Computed values

- AlGaSe$_3$ (#9): WC cell volume V (Z = 4) 549.6 Å³
- Be$_2$BiBr (#156): RPBE+D3 cell volume V 99.03 Å³, number of atoms in the cell 4, volume per atom 24.76 Å³
- Ca$_7$W$_4$O$_{19}$ (#12): r²SCAN cell volume V 726.0 Å³, number of atoms in the cell 60
- NbTi2O6 (C222): GGA-PBE cell volume V (Z = 2) 388.2 Å³
- In5GaP6 (Pm): GGA-PBEsol cell volume V (Z = 1) 293.5 Å³
- La2Ni3PdGa4 (P-4m2): r²SCAN cell volume V 178.7 Å³, number of atoms in the cell 10, volume per atom 17.87 Å³
- Pb2Ti4O9F2 (C2/m): r2SCAN+U cell volume V 425.0 Å³, number of formula units Z 2
- CaBi2PdO6 (R3): r²SCAN cell volume V (hexagonal axes, 30 atoms) 421.5 Å³